First-principles data

| Compound | Space group | Method | Result |
|---|---|---|---|
| CsK4Cu3F12 | Im-3, No. 204 | r²SCAN | Cu local moment 0.51 μB; F local moment 0.04 μB |
| Ga2UCl6 | P2_1/c, No. 14 | r²SCAN+U | U local moment 1.87 μB |
| Y12Ru6Sn | Im-3 | r²SCAN | Y local moment 0.03 μB; Ru local moment 0.05 μB; Sn local moment -0.03 μB |
| UCuGe | P-6m2, No. 187 | r²SCAN | U local moment 2.51 μB; Ge local moment -0.07 μB |
| Ca2RhO3 | Immm, No. 71 | r²SCAN | Rh local moment 0.61 μB |
| MnCo2ZnC | P4/mmm | r²SCAN | Mn local moment 2.89 μB; Co local moment 1.31 μB; Zn local moment -0.09 μB; C local moment -0.09 μB |
| C16H20MnN8O6 | P-1, No. 2 | r²SCAN+rVV10 | Mn local moment 4.10 μB |
| Ba4TaAs4 | P4_2/nmc, No. 137 | r²SCAN+rVV10 | Ba local moment 0.06 μB; Ta local moment 0.14 μB |
| Cs2KPuBr5 | Cmc21 | r²SCAN+U | Pu local moment 5.59 μB |
| CuNpSe2 | P2_1/c, No. 14 | r²SCAN | Np local moment 3.75 μB |
| NiPt2Cu | P4/mmm, No. 123 | r²SCAN | Ni local moment 0.94 μB; Pt local moment 0.23 μB; Cu local moment 0.03 μB |
| LiBaTiF6 | C2/c, No. 15 | r²SCAN+U | Ti local moment 0.72 μB |
| AgCrF4 | P2_1/c, No. 14 | r²SCAN+U | Cr local moment 2.39 μB |
| Mg4TiPt5 | P4/mmm, No. 123 | r²SCAN | Ti local moment 0.53 μB |
| Fe2Si | Pnma, No. 62 | r²SCAN | Si local moment -0.08 μB |
| Ti6Be23 | Fm-3m | r²SCAN | Ti local moment 0.32 μB |
| SrLa5Sn3 | P6_3/mcm, No. 193 | r²SCAN | Sn local moment -0.06 μB |
| Ba2CaRuO6 | Fm-3m, No. 225 | r²SCAN | Ru local moment 1.07 μB; O local moment 0.07 μB |
| Sr2CaScSe4 | P2/m, No. 10 | r²SCAN+rVV10 | Sc local moment 0.10 μB |
| In2GaCrO6 | R3, No. 146 | r²SCAN+U | Cr local moment 2.45 μB |
| C24H24CuN6O14S2 | P-1 | r²SCAN+rVV10 | Cu local moment 0.64 μB |
| NiTi3Te6 | R-3, No. 148 | r²SCAN | Ni local moment -0.74 μB; Te local moment -0.06 μB |
| K3CaCr2Cl9 | P-3m1, No. 164 | r²SCAN+U+rVV10 | Cr local moment 3.53 μB |
| Rh3ZnIn3 | R-3m, No. 166 | r²SCAN | Rh local moment 0.16 μB |